tetragonal TiO2 in P42/nmc | PBE+U | cell volume (Z = 2): 61.55 Å³
hexagonal RbPbBi in P63mc | PET-MAD-S 1.6+D3(BJ) (machine-learned potential) | cell volume: 247.0 Å³ | number of atoms in the cell: 6
hexagonal YNi6Ga4 in P-6m2 | DFT-r2SCAN | cell volume: 148.9 Å³ | number of formula units Z: 1
hcp Mn in P63/mmc | SCAN | cell volume: 20.88 Å³ | number of atoms in the cell: 2